formula; space group; theory; result
TiVC2; Fd-3m; r2SCAN meta-GGA; "cell volume V 606.1 Å³; number of atoms in the cell 64"
KCr2F7; Imma; r2SCAN+U; "cell volume V 593.2 Å³; number of formula units Z 4"
InGa6Sb7; R3m; r2SCAN+D3(BJ)-ATM; cell volume V (hexagonal axes, Z = 3) 1232 Å³
RhSi; P2_1/c; BEEF-vdW; "cell volume V (8 atoms) 107.8 Å³; volume per atom 13.47 Å³"
Y3CuGeSe7; P6_3; r2SCAN meta-GGA; "cell volume V 564.0 Å³; number of formula units Z 2"
Hf2WAl3; R-3m; rMS-RPBEl; cell volume V (hexagonal axes, 18 atoms) 315.3 Å³
LiTl3Bi; I4mm; r2SCAN+rVV10; "cell volume V 265.8 Å³; number of formula units Z 2"
La3GdO6; P3m1; r2SCAN meta-GGA; "cell volume V 158.8 Å³; number of atoms in the cell 10"